Calculated properties

compound  method  remark  result
hexagonal Mg(10-10) deposited on orthorhombic FeAl6(001), lattice match 4  r²SCAN+rVV10  -  work of separation W_sep 1.66 J/m²; minimum interfacial distance 2.67 Å; work function difference (Mg minus FeAl6) -0.830 eV
cubic Cs(110) deposited on cubic NdCd(110)  r²SCAN+rVV10  -  work of separation W_sep 0.586 J/m²; minimum interfacial distance 3.74 Å; work function difference (Cs minus NdCd) -1.45 eV
Pnma SrCaSi(001) on Pnnm FeP2(010)  r²SCAN+rVV10  -  work of separation W_sep 1.64 J/m²; minimum interfacial distance 2.32 Å; interfacial dipole -3.06 eV
hexagonal ZrTe(10-11) deposited on rhombohedral Ga2O3(10-11)  r²SCAN+rVV10  this method failed a lab check: work of separation  work of separation W_sep 2.55 J/m²
Pmmn Cu3Al(001) on I4/mmm Sr4P2O(110)  r²SCAN+rVV10  this method failed a lab check: work of separation  work of separation W_sep 1.04 J/m²
tetragonal RuO2(110) deposited on orthorhombic Cu2CdSiS4(010)  r²SCAN+rVV10  this method failed a lab check: work of separation  work of separation W_sep 1.07 J/m²
Nb(110)–B-terminated aluminium diboride-structured TiB2(0001) interface  r²SCAN+rVV10  this method failed its lab check  work of separation W_sep 7.10 J/m²; adhesion work (no more than twice the surface energy of the metal) 4.96 J/m²; equilibrium contact angle 0 deg
Im-3m Na(110) on Pm-3m HoRh(110)  r²SCAN+rVV10  -  work of separation W_sep 1.14 J/m²; minimum interfacial distance 2.86 Å; work function difference (Na minus HoRh) -0.758 eV
orthorhombic BaNb2O6(021) deposited on tetragonal Ga2AsP(001) [zincblende (100)]  r²SCAN+rVV10  -  work of separation W_sep 0.61 J/m²; minimum interfacial distance 1.94 Å; interfacial dipole -2.08 eV
P63/mmc InSe(0001) on P-31m CdAs2O6(10-10)  r²SCAN+rVV10  -  work of separation W_sep 0.25 J/m²; minimum interfacial distance 3.11 Å; interfacial dipole -0.81 eV
hexagonal Mg(10-10) deposited on orthorhombic InGaN2(100) [wurtzite (11-20)]  r²SCAN+rVV10  this method failed a lab check: work of separation  work of separation W_sep 2.10 J/m²
orthorhombic ScAlN2(100) [wurtzite (11-20)] deposited on hexagonal InN(10-10)  r²SCAN+rVV10  -  work of separation W_sep 2.06 J/m²; minimum interfacial distance 1.94 Å; interfacial dipole 0.385 eV